Calculated properties

Crystal; Symmetry; System; Method; Result
orthorhombic Ga2S3; Imm2; Cl atom occupying a S lattice site, 2a position (0, 0, 0.24), optimal growth conditions for forming this defect; r2SCAN with HSE06 band edges; "formation energy with Fermi level at valence band top (charge +1) -0.61 eV; formation energy with Fermi level at valence band top (charge -1) 3.12 eV; formation energy with Fermi level at valence band top (charge -2) 5.74 eV; formation energy with Fermi level at valence band top (charge -3) 8.52 eV"
C12H12N2O4; Cc; -; HSE; calculated band gap 4.45 eV